PuPt [Cmcm], (010) surface, ending in Pu over Pt / r²SCAN / perpendicular relaxation of the outermost plutonium atoms away from the slab's central plane: -0.01 Å
double perovskite Mn₂CrSbO₆ / r2SCAN+U / energy separation to the next valence band of the same spin: 0.00 eV
Ag₂Au₃Ge [P2₁/m] / r²SCAN / real permittivity ε′ at 633 nm: -11 / imaginary dielectric function ε2(633 nm): 28
SrMgZn [P2₁/c] / r²SCAN / Im ε_inter at ħω = 3 eV: 5.0 / Im ε_inter at ħω = 5 eV: 2.6
BiIn₃S₄ [Cc], Bi_In, site 4a at 0.03 0.39 0.78 / r2SCAN+rVV10 with HSE06 band edges (remark: further charges may be stable; From another starting structure this defect rearranged the whole cell, so a lower form exists, its energies are upper limits, and its levels may be wrong) / photoluminescence linewidth at 300 K for recombination of a valence-band hole with the defect in charge state 0: 0.32 eV
AgCuZnSiTe₄ [I4̄] / r2SCAN+rVV10 / hull distance: 28 meV/atom / cohesive energy (E_coh): 3.16 eV/atom / ρ_calc: 5.80 g cm⁻³ / DFT+SOC formation energy: -0.172 eV/atom
KGaH₂ [Cmcm] / r²SCAN / hull distance: 0.0 meV/atom / cohesive energy (E_coh): 2.40 eV/atom / ρ_calc: 2.56 g cm⁻³
ScPd₈Te₂ [Immm] / r²SCAN / electronic density of states at the Fermi level N(EF): 0.59 per eV per atom
RbLiSr₂Br₆ [R3] / r2SCAN+rVV10 / V/N: 35.0 Å^3/atom
cubic BaNbO₃ / r²SCAN / bulk modulus B: 185 GPa
hexagonal antiperovskite Ba3SbN [P63/mmc], Cr on Ba's site / HSE06 (remark: further charges may be stable) / transition level ε(+2/+1) measured from the VBM: 0.27 eV / transition level ε(+2/+1) measured down from the CBM: 1.16 eV / transition level ε(+1/0) measured from the VBM: 0.67 eV / transition level ε(+1/0) measured down from the CBM: 0.76 eV
Li₂Ga₂Se₃Te [C2], -2% biaxial strain in the (010) plane / HSE06 / calculated direct gap Eg,dir: 2.963 eV